{"compound": "RhAsP", "space_group": "P21", "method": "r²SCAN", "convex hull distance ΔE_hull [meV atom⁻¹]": 12, "cohesive energy per atom [eV per atom]": 4.54, "mass density [g/cm^3]": 7.11}
{"compound": "thallium cadmium plutonium sulfide Tl3CdPu2S6", "space_group": "C2/m", "method": "r²SCAN+rVV10", "convex hull distance ΔE_hull [meV atom⁻¹]": 22, "cohesive energy per atom [eV per atom]": 4.06, "mass density [g/cm^3]": 7.57, "spin-orbit-corrected formation energy per atom [eV per atom]": -1.166}
{"compound": "yttrium indium bromide YIn3Br6", "space_group": "P2_1/c", "method": "r²SCAN+rVV10", "convex hull distance ΔE_hull [meV atom⁻¹]": 32, "cohesive energy per atom [eV per atom]": 3.40, "mass density [g/cm^3]": 4.47}
{"compound": "pyrite-type magnesium peroxide", "method": "r²SCAN", "convex hull distance ΔE_hull [meV atom⁻¹]": 121, "cohesive energy per atom [eV per atom]": 4.33, "mass density [g/cm^3]": 3.31, "experiment": "cohesive energy = 303.6 kcal/mol (single crystal, atomization enthalpy at 298.15 K), density = 3.3 g/cm³"}
{"compound": "Cu3Co(PO4)4", "space_group": "Pm", "method": "r²SCAN", "convex hull distance ΔE_hull [meV atom⁻¹]": 89, "cohesive energy per atom [eV per atom]": 4.77, "mass density [g/cm^3]": 3.56}
{"compound": "rubidium thallium chloride RbTlCl3", "space_group": "R-3", "method": "r²SCAN+rVV10", "convex hull distance ΔE_hull [meV atom⁻¹]": 29, "cohesive energy per atom [eV per atom]": 2.99, "mass density [g/cm^3]": 4.10, "spin-orbit-corrected formation energy per atom [eV per atom]": -1.544}
{"compound": "C17H20ClN", "space_group": "P2_1", "method": "r²SCAN+rVV10", "convex hull distance ΔE_hull [meV atom⁻¹]": 172, "cohesive energy per atom [eV per atom]": 4.78, "mass density [g/cm^3]": 1.24}
{"compound": "CaTi(PO4)2", "space_group": "C2/c", "method": "r²SCAN", "convex hull distance ΔE_hull [meV atom⁻¹]": 5, "cohesive energy per atom [eV per atom]": 5.95, "mass density [g/cm^3]": 3.17}
{"compound": "C19H19FeN", "space_group": "P2_1", "method": "r²SCAN+rVV10", "convex hull distance ΔE_hull [meV atom⁻¹]": 175, "cohesive energy per atom [eV per atom]": 5.01, "mass density [g/cm^3]": 1.47}
{"compound": "RbCaNdCl6", "space_group": "P-31c", "method": "r²SCAN+rVV10", "remark": "4f levels left out", "convex hull distance ΔE_hull [meV atom⁻¹]": 60, "mass density [g/cm^3]": 2.68}
{"compound": "indium gallium aluminum sulfide InGa2AlS6", "space_group": "C2/c", "method": "r²SCAN", "convex hull distance ΔE_hull [meV atom⁻¹]": 43, "cohesive energy per atom [eV per atom]": 3.81, "mass density [g/cm^3]": 3.86}
{"compound": "barium cerium copper chloride BaCeCu2Cl8", "space_group": "P-3", "method": "r²SCAN+rVV10", "convex hull distance ΔE_hull [meV atom⁻¹]": 104, "cohesive energy per atom [eV per atom]": 4.00, "mass density [g/cm^3]": 3.78}
{"compound": "barium manganese fluoride Ba2MnF6", "space_group": "P-3m1", "method": "r²SCAN+U", "convex hull distance ΔE_hull [meV atom⁻¹]": 12, "mass density [g/cm^3]": 5.43}
{"compound": "C4H12BKO12Sr", "space_group": "P1", "method": "r²SCAN+rVV10", "convex hull distance ΔE_hull [meV atom⁻¹]": 69, "cohesive energy per atom [eV per atom]": 4.66, "mass density [g/cm^3]": 2.30}
{"compound": "Hf3Ni3Bi4", "space_group": "I-43d", "method": "r²SCAN", "convex hull distance ΔE_hull [meV atom⁻¹]": 110, "cohesive energy per atom [eV per atom]": 4.46, "mass density [g/cm^3]": 12.91, "spin-orbit-corrected formation energy per atom [eV per atom]": -0.193}
{"compound": "LiTb2FeO6", "space_group": "R-3", "method": "r²SCAN+U", "remark": "4f levels left out", "convex hull distance ΔE_hull [meV atom⁻¹]": 41, "mass density [g/cm^3]": 7.62, "μ_net without 4f moments [μB per formula unit]": 0.00}
{"compound": "C8H10Cl2MnN4O2", "space_group": "C2/c", "method": "r²SCAN+rVV10", "convex hull distance ΔE_hull [meV atom⁻¹]": 200, "cohesive energy per atom [eV per atom]": 4.70, "mass density [g/cm^3]": 1.86}
{"compound": "KPb2NpCl8", "space_group": "P2/m", "method": "r²SCAN+rVV10", "convex hull distance ΔE_hull [meV atom⁻¹]": 90, "cohesive energy per atom [eV per atom]": 3.76, "mass density [g/cm^3]": 4.28, "spin-orbit-corrected formation energy per atom [eV per atom]": -1.804}
{"compound": "Ba2Bi2O2Te3", "space_group": "C2/m", "method": "r²SCAN+rVV10", "convex hull distance ΔE_hull [meV atom⁻¹]": 0.0, "cohesive energy per atom [eV per atom]": 4.11, "mass density [g/cm^3]": 6.82, "spin-orbit-corrected formation energy per atom [eV per atom]": -1.518}
{"compound": "barium phosphide BaP2", "space_group": "P2_1/c", "method": "r²SCAN+rVV10", "convex hull distance ΔE_hull [meV atom⁻¹]": 0.0, "cohesive energy per atom [eV per atom]": 4.12, "mass density [g/cm^3]": 4.14}
{"compound": "manganese tungsten oxide Mn3WO6", "space_group": "R3", "method": "r²SCAN+U", "convex hull distance ΔE_hull [meV atom⁻¹]": 9, "mass density [g/cm^3]": 6.41}
{"compound": "Mg3Mo2O8(OH)2", "space_group": "P21/c", "method": "r²SCAN", "convex hull distance ΔE_hull [meV atom⁻¹]": 0.0, "cohesive energy per atom [eV per atom]": 5.23, "mass density [g/cm^3]": 3.38}
{"compound": "anti-Ruddlesden-Popper Sr4Sb2O", "space_group": "I4/mmm", "method": "r²SCAN+rVV10", "convex hull distance ΔE_hull [meV atom⁻¹]": 0.0, "cohesive energy per atom [eV per atom]": 4.16, "mass density [g/cm^3]": 4.79, "spin-orbit-corrected formation energy per atom [eV per atom]": -1.845}
{"compound": "Na3Sc2AlO6", "space_group": "C2/m", "method": "r²SCAN", "convex hull distance ΔE_hull [meV atom⁻¹]": 50, "cohesive energy per atom [eV per atom]": 5.62, "mass density [g/cm^3]": 3.57}